Computed values

compound  symmetry  theory  result
15R-SZn  -  DFT-r2SCAN  cell volume V (hexagonal axes) 586.9 Å³; number of atoms in the cell 30; volume per atom 19.56 Å³
L12 PdPt3  -  BEEF-vdW  cell volume V (4 atoms) 63.35 Å³
AuSiSn2Sr  I4mm, #107  MS1  cell volume V (10 atoms) 243.5 Å³
Ge2InScTe5  P3m1, #156  rVV10  cell volume V (Z = 1) 272.8 Å³
AlInO6Y2  Cm, #8  DFT-r2SCAN  cell volume V 766.0 Å³; number of atoms in the cell 60
Ag3Al5  P-6m2, #187  BEEF-vdW  cell volume V (Z = 1) 136.8 Å³; volume per atom 17.10 Å³
Ge4Ni2PdRu  Pm, #6  DFT-PBEsol  cell volume V 113.6 Å³; number of atoms in the cell 8
L21 Ru2SnTi  -  HSEsol  cell volume V 235.8 Å³; number of formula units Z 4
ScYGaN3  P3m1  DFT-PBEsol  cell volume V 69.48 Å³; number of formula units Z 1
In3MgSn3  R-3, #148  DFT-r2SCAN  cell volume V (hexagonal axes, 42 atoms) 1087 Å³; volume per atom 25.87 Å³
GeHfMg2O6  R3, #146  DFT-PBE  cell volume V (hexagonal axes) 327.4 Å³; number of formula units Z 3; volume per atom 10.91 Å³
SnSi3  Fmm2  PW91  cell volume V 405.0 Å³; number of formula units Z 4
N4TiZn2Zr  P2/m, #10  DFT-r2SCAN  cell volume V 84.71 Å³; number of atoms in the cell 8
AlInNi2Pt2Ti2  P-4m2, #115  MACE-MPA-0 (machine-learned potential)  cell volume V (8 atoms) 119.4 Å³; volume per atom 14.92 Å³
Sc2RuRh  P4/mmm  DFT-r2SCAN  cell volume V 65.52 Å³; number of formula units Z 1; volume per atom 16.38 Å³
CoCuPt2  I4/mmm, #139  DFT-PBEsol  cell volume V (Z = 2) 104.9 Å³; volume per atom 13.12 Å³
perovskite BiO3Sr  -  DFT-HSE06  cell volume V (Z = 4) 307.2 Å³; volume per atom 15.36 Å³
t-HfO2  -  SCAN  cell volume V (Z = 2) 65.23 Å³
In3Ni5Pb3Rh  Pmm2, #25  DFT-r2SCAN  cell volume V 218.8 Å³; number of atoms in the cell 12
zinc-blende InP  F-43m, #216  DFT-PBE  cell volume V (8 atoms) 211.6 Å³; volume per atom 26.44 Å³
HgMgSSe  P3m1, #156  r²SCAN+rVV10  cell volume V 102.7 Å³; number of atoms in the cell 4
CdHg4Te5  Imm2, #44  DFT-r2SCAN  cell volume V 709.1 Å³; number of formula units Z 2; volume per atom 35.45 Å³
CoPt  Imm2, #44  EAM (force field)  cell volume V (16 atoms) 206.5 Å³; volume per atom 12.90 Å³
AlAs2Ga2P  P1, #1  DFT-PBE  cell volume V 412.3 Å³; number of formula units Z 3
IrRuSi2Y  I-4m2, #119  r²SCAN+SOC  cell volume V 164.3 Å³; number of formula units Z 2
C7Y4  P21/c, #14  DFT-r2SCAN  cell volume V (22 atoms) 318.8 Å³
tellurite (O2Te)  -  PET-OMat-S+D3(BJ) (machine-learned potential)  cell volume V 364.9 Å³; number of formula units Z 8; volume per atom 15.21 Å³
Ba3O9Tl2U  P-3m1, #164  DFT-r2SCAN  cell volume V 247.2 Å³; number of formula units Z 1
Li2CuAs  P63/mmc  DFT-r2SCAN  cell volume V 118.4 Å³; number of atoms in the cell 8
MgNiY2  P4/mmm, #123  DFT (LDA)  cell volume V 87.49 Å³; number of formula units Z 1
GeP2  Pa-3, #205  DFT (LDA)  cell volume V (12 atoms) 204.3 Å³; volume per atom 17.03 Å³
Be2Zn2Te3S  Pm  DFT-PBEsol  cell volume V 180.1 Å³; number of atoms in the cell 8